Computed values

MACE-MPA-0 (machine-learned potential) gives Ca2ZnAl3 intermetallic (space group R-3m, rhombohedral) a lowest optical phonon frequency at Γ (imaginary shown as negative) of 115.8 1/cm.
r2SCAN+rVV10 predicts that cesium manganese selenide (Cs2MnSe3) (space group Cmcm, orthorhombic) has a V_zz(Cs) of 5.66 ×10²¹ V/m², an EFG asymmetry parameter η at the Cs site of 0.54, a magnitude of C_Q(Cs) of 0.470 MHz, a highest Cs NQR frequency of 0.098 MHz, a V_zz(Mn) of -1.64 ×10²¹ V/m² and an EFG asymmetry parameter η at the Mn site of 0.40.
dielectric-dependent PBE0 predicts that a-Mg0.6Zn0.4O in contact with GaN (remark: a learned potential made the glass) has a computed gate dielectric bandgap of 4.272 eV.
r2SCAN+rVV10 predicts that ordered Zr0.5Ti0.5S2 (space group C2/m, monoclinic) has a B/G ratio of 1.43, a compressional wave velocity of 4.66 km/s, a v_t of 2.80 km/s, a mean sound speed of 3.10 km/s, a Debye temperature T_D of 334 K and a minimum phonon thermal conductivity of 0.75 W/(m K).
strained cells' levels (r2SCAN, without spin-orbit coupling) gives potassium lead lanthanum selenide (KPb4LaSe6) (space group I41/amd, tetragonal) (temperature: 600, bands: hse06, carriers: holes, doping: 19) a hole deformation potential Ξ_h of 2.2 eV.
r2SCAN+rVV10 predicts that 1L-GeSe/TiS2 has an unrelaxed separation energy per unit area of 0.380 J/m², a vertical separation d_z at the interface of 3.091 Å, a WF of the contact of 5.905 eV and a VL shift on addition of the two-dimensional layer of -0.761 eV.
PBEsol gives Si3C (space group P3m1, trigonal) (3 GPa) (remark: doubtful: the cell's symmetry or starting geometry may have kept it from a lower structure) a V/N of 14.1 Å³ per atom.
r2SCAN + spin-orbit coupling predicts that iron cobalt germanide (Fe5Co6Ge) (space group Immm, orthorhombic) has a μ₀M_spin of 2.15 T.
r²SCAN gives CaPd2Zn3 intermetallic (space group P6/mmm, hexagonal) a Ca 3d projected DOS at the Fermi level (states/eV per Ca atom) of 0.45, a Pd 4d projected DOS at the Fermi level (states/eV per Pd atom) of 0.16 and a Zn 3d projected DOS at the Fermi level (states/eV per Zn atom) of 0.009.
HSE06 + spin-orbit coupling predicts that holes in Hf2TiNi2Pd2As4 (space group Pm) has a thermopower S with 1e+18 carriers/cm³ at 900 K of -3 μV K⁻¹, a thermopower S with 1e+19 carriers/cm³ at 900 K of -2 μV K⁻¹, a thermopower S with 1e+20 carriers/cm³ at 900 K of 7 μV K⁻¹ and a thermopower S with 1e+21 carriers/cm³ at 900 K of 44 μV K⁻¹.
rVV10 predicts that SO2 (space group P1) (at 0.5 GPa) has a lowest optical phonon frequency at Γ (imaginary shown as negative) of 58.89 1/cm.
r2SCAN+rVV10 gives rubidium mercury platinum bromide (Rb2Hg2PtBr8) (space group C2/m, monoclinic) a computed VBM–CBM gap of 1.91 eV.
HSE06 gives a (001)-oriented GeSi2 surface (space group Pmna, orthorhombic) (5.5 Å slab, dangling bonds saturated with H) a nucleus-to-nucleus film thickness excluding hydrogen atoms of 4.131 Å and a d_min (non-H atoms only) of 2.341 Å.
r2SCAN shifted to the HSE06 gap gives MgZn2MnS4 (space group I-42m) a direct-transition absorption onset at α = 1 × 10⁴ cm⁻¹ of 3.52 eV, a computed absorption onset energy minus bandgap of 0.15 eV, a direct-transition absorption onset at α = 10 × 10⁴ cm⁻¹ of 4.29 eV, a direct absorption coefficient at 589 nm of 0.00 per μm and a maximum theoretical PV efficiency for a 0.5-micrometer-thick absorber (direct absorption only) of 1.3 %.
G0W0+BSE gives CdAgPO4 (space group I-4, tetragonal) an E_b (lowest direct exciton) of 0.898 eV and a BSE refractive index at 589 nm of 1.720.
r²SCAN gives Sc2NbFe9 intermetallic (space group R-3m, rhombohedral) a magnetic moment on the scandium atom of -0.59 μ_B and a magnetic moment on the niobium atom of -1.09 μ_B.